compound  space group  system  method  remark  formation energy per atom [eV per atom]
Na3La2NpTe6  C2/m  -  r2SCAN+rVV10  -  -1.54
GdFe3Si2  P6/mmm  -  r2SCAN  -  -0.41
CuAlS2 (copper aluminium disulphide)  P21  -  HSE06  -  -0.95
YSn  Cmcm  -  HSE06  -  -0.88
V3Cr3Sn2  R32  1 + 1 superlattice  PBEsol  -  0.00
helvite (Be3Mn4Si3O12S)  -  -  RPBE  -  -2.16
PtReS4  C2/m  -  r2SCAN+rVV10  -  -0.36
Zr2MnIr4Si3  P-4m2  -  r2SCAN  -  -0.92
La3C2Br3  C2221  -  r2SCAN+rVV10  -  -1.51
Fe3Ru  P63/mmc  -  LDA  doubtful: it includes the strain energy of another functional's geometry  -0.09
ordered Ba0.5Sr0.5As  P-62m  -  r2SCAN+rVV10  -  -1.26
RbScTe2  R-3m  -  r2SCAN  -  -1.48